DFT-r2SCAN predicts that MnSc16Ge15O56 (space group R-3m) has a conventional cell volume (hexagonal axes) of 2658 Å³ and a number of atoms in the cell of 264.
vdW-DF-cx predicts that tetragonal Y2Ag5Si2 (space group P4/mmm) has a volume of the unit cell (Z = 1) of 170.4 Å³.
r2SCAN+U predicts that triclinic CuZnV2O6 (space group P-1) has a cell volume of 234.2 Å³ and a number of atoms in the cell of 20.
PET-OMat-S (machine-learned potential) predicts that triclinic RhNi3Ag2 (space group P1) has a volume of the unit cell (6 atoms) of 82.30 Å³ and a volume per atom of 13.72 Å³.
DFT-HSE06 predicts that hexagonal MgLaZn (space group P-62m) has a unit-cell volume of 232.0 Å³ and a number of formula units Z of 3.
DFT-PBEsol gives monoclinic Mg3ZnHf4N8 (space group C2) (remark: doubtful: it relaxed to a cell whose proportions differ from the given one's by over 8%) a unit cell volume of 439.4 Å³, a number of atoms in the cell of 32 and a volume per atom of 13.73 Å³.
SOGGA gives rhombohedral Rh (space group R-3m) a unit cell volume (hexagonal axes) of 120.5 Å³ and a number of atoms in the cell of 9.
DFT-PBE gives B2 ZrPd (space group Pm-3m) a unit cell volume (Z = 1) of 37.63 Å³.